DFT (r2SCAN) gives Pd2LaKO4 (space group P4/mmm) a net magnetic moment of 0.00 μB per formula unit.
r²SCANh predicts that Ga6In7Ag14SbO28 (space group P-3) has a net magnetic moment of 0.00 μB per formula unit.
DFT (r2SCAN) predicts that Ga2Pt3Ni3 (space group Pmmm) has a net magnetic moment of 1.86 μB per formula unit.
r²SCAN-L gives CrIr2Rh (space group Ama2) (remark: other calculations of this phase find no net moment) a net magnetic moment of 0.85 μB per formula unit.
r²SCAN+rVV10 gives Zn4MgS5 (space group P3m1) a net magnetic moment of 0.00 μB per formula unit.
hybrid DFT (HSE06) gives NbTi7Pb8O24 (space group Pm-3m) a net magnetic moment of 0.33 μB per formula unit.
DFT (r2SCAN) gives AlZnSc (space group P4_122) a net magnetic moment of 0.00 μB per formula unit.
r²SCAN+rVV10 predicts that Hf7O11N2 (space group P1) has a net magnetic moment of 0.00 μB per formula unit.
DFT (r2SCAN) gives Cu2Si2O5 (space group P-1) a net magnetic moment of 0.00 μB per formula unit.
DFT (r2SCAN) predicts that Ga4NiFe2Y (space group R-3m) (remark: doubtful: two programs disagree under PBEsol; another spin order may be lower) has a net magnetic moment of 4.99 μB per formula unit.
DFT (r2SCAN) predicts that Ni7Si (space group Fm-3m) has a net magnetic moment of 3.71 μB per formula unit.
DFT (PBEsol) predicts that PtCu2Ti (space group P4/mmm) has a net magnetic moment of 0.23 μB per formula unit.
r²SCAN+rVV10 gives cubic perovskite PaKO3 a net magnetic moment of 0.00 μB per formula unit.
DFT (PBEsol) gives MoV3C (space group C2/m) a net magnetic moment of 0.00 μB per formula unit.
r²SCANh gives Cu16Sr7RaSi8Se32 (space group I222) a net magnetic moment of 0.00 μB per formula unit.
r²SCAN+U predicts that Ni8Mg9O18 (space group P321) (remark: the magnetic order is undecided) has a net magnetic moment of 0.00 μB per formula unit.
r²SCAN+rVV10 gives ScNaI2Cl6 (space group C2/m) a net magnetic moment of 0.00 μB per formula unit.
DFT (r2SCAN) gives CoCuBaO3 (space group C2/c) a net magnetic moment of 0.00 μB per formula unit.
TPSS gives AlCuRbN2 (space group P-4m2) (remark: another spin order may be lower) a net magnetic moment of 0.83 μB per formula unit.
r²SCAN+rVV10 predicts that ScCeBa3S6 (space group R-3c) has a net magnetic moment of 0.00 μB per formula unit.
r²SCANh gives Hf4Rb4Ge3O16 (space group P1) a net magnetic moment of 0.00 μB per formula unit.
DFT (r2SCAN) predicts that EuRhGe3 (space group I4mm) has a net magnetic moment of 0.00 μB per formula unit.
DFT (PBE) gives Sn2RhCsS6 (space group P-31m) a net magnetic moment of 0.00 μB per formula unit.
DFT (PBEsol) gives CrF3 (space group Pm-3m) (remark: other calculations of this phase find no net moment) a net magnetic moment of 3.0 μB per formula unit.